monoclinic PtAuO₂ (P2/m)
functional: DFT-PBEsol
density of states within about 0.2 eV of the Fermi level: 0.409 states/eV per atom
shear modulus (Hill average): 29.25 GPa
Young's modulus (Hill average): 78.72 GPa
Poisson's ratio (Hill average): 0.346
longitudinal speed of sound in a polycrystal: 3.137 km/s
transverse speed of sound in a polycrystal: 1.524 km/s

orthorhombic Ba₅Sc₆O₁₄ (Cmc2₁)
functional: DFT-r2SCAN
energy above hull: 128 meV/atom
cohesive energy: 6.33 eV/atom
density: 4.26 g/cm³

rhombohedral Fr₂BaP₂O₆ (R3̄m)
functional: DFT-HSE06
calculated band gap: 5.67 eV

tetragonal Sc₂Ag₃ (I4/mmm)
functional: DFT-PBEsol
formation energy: -0.31 eV/atom

monoclinic Li₂Cr₂TiS₆ (C2/m)
functional: DFT-r2SCAN
field gradient Vzz (Li): 0.017 ×10²¹ V/m²
field gradient's asymmetry (Li): 0.01
quadrupole coupling size (Li): 0.017 MHz
highest NQR line (Li): 0.008 MHz
field gradient Vzz (Cr): -1.10 ×10²¹ V/m²
field gradient's asymmetry (Cr): 0.55

orthorhombic Cs₂Zn₃O₄ (Ibam), at 300 kelvin
functional: DFT-r2SCAN
lattice thermal conductivity (a): 3.7 W/(m K)
lattice thermal conductivity (b): 2.7 W/(m K)
lattice thermal conductivity (c): 1.2 W/(m K)

tetragonal Ca₂AuGa₁₂ (P4/mmm)
functional: DFT-r2SCAN
interband ε2 (3 eV): 23
interband ε2 (5 eV): 5.6

monoclinic Rb₃FeO₃ (C2/m)
functional: r²SCAN+U and HSE06
highest polar longitudinal frequency: 645 cm-1

orthorhombic RbLiLa₂Te₄ (Cmcm)
functional: r²SCAN+rVV10
band centre from the valence band top (filled shells, Te 5s): -9.69 eV
electrons per atom (filled shells, Te 5p): 4.8
band centre from the valence band top (filled shells, Te 5p): -1.30 eV

PrP2 (P21/c)
functional: DFT-r2SCAN
interband ε2 (0.5 eV): 0.00
interband ε2 (0.75 eV): 0.02
interband ε2 (1 eV): 0.72
interband ε2 (1.25 eV): 4.7
interband ε2 (1.5 eV): 8.9
interband ε2 (2 eV): 12

Cu2HgSiSe2S2 (Fmm2)
functional: DFT-r2SCAN
hole mass (along b): 0.63 m_e
hole mass (along c): 1.0 m_e
hole mass (along a): 1.6 m_e

trigonal SnSiGe₂ (P3m1)
functional: HISS
calculated band gap: 0.41 eV

rhombohedral ZnIn₂S₄
functional: phonons at Γ and the response to a field (r²SCAN+rVV10)
static permittivity, as AMSET was given it: 11.9
polar phonon's effective energy: 32 meV

cubic ZnTe, Cl–vacancy complex (Cl_Te–V_Te)
functional: DFT-HSE06
remark: the host may rearrange around Cl_Te–v_Te(-1)
net spin moment (charge -1): 0 μB

tetragonal CaLa₂Zn₃ (P4/mmm), Cd replacing Zn (next to 4 Ca and 4 La), 1 out of 12
functional: DFT-PBEsol
substitution energy: -0.16 eV

orthorhombic SrCa₃Te₄ (Cmmm), Li replacing Ca, crystallographic site 4f, (x, y, z) = (0.25, 0.25, 0.5)
functional: r²SCAN+rVV10 with HSE06 band edges
remark: further charges may be stable
transition level above valence band (0/-1): 0.07 eV
transition level below conduction band (0/-1): 2.24 eV

PtAuGa₂, thin film exposing the (110) face, approximately 9 Å thick, indexed in the ordered unit cell, with In on the outermost Ga sites
functional: DFT-PBEsol
remark: doubtful
density of states within about 0.2 eV of the Fermi level: 0.491 states/eV per atom

Ba4Pt3Ag (Pmm2)
functional: DFT-r2SCAN
electrons per atom (filled shells, Ba 5p): 6.0
band centre from the Fermi level (filled shells, Ba 5p): -13.94 eV
electrons per atom (filled shells, Pt 5d): 9.5
band centre from the Fermi level (filled shells, Pt 5d): -2.56 eV
electrons per atom (filled shells, Ag 4d): 9.9
band centre from the Fermi level (filled shells, Ag 4d): -5.23 eV

orthorhombic Ca₂RhCuGa (Imm2)
functional: DFT-r2SCAN
remark: metallic, and in good metals electrons carry most of the heat
bulk over shear modulus: 2.17
longitudinal sound speed: 4.56 km/s
transverse sound speed: 2.44 km/s
mean sound speed: 2.72 km/s
Debye temperature: 296 K
minimum lattice thermal conductivity: 0.70 W/(m K)

Cd3ZnSe3Te (Cm)
functional: DFT (LDA)
calculated band gap: 0.20 eV

tetragonal Mg₆CrNiO₈ (P4/mmm), neutral O monovacancy (next to 2 Cr and 4 Mg), 32 atoms per supercell, pure elements as reference
functional: DFT-PBEsol
formation energy: 5.67 eV

monoclinic Ba₂EuNbO₆ (C2/m)
functional: DFT-r2SCAN
shear modulus: 47 GPa
Young's modulus: 127 GPa

monoclinic KPaCl₆ (C2/m)
functional: r²SCAN+rVV10
calculated band gap: 2.77 eV

InAl5As6 (C222)
functional: PET-OMat-S+D3(BJ) (machine-learned potential)
volume: 23.6 Å³/atom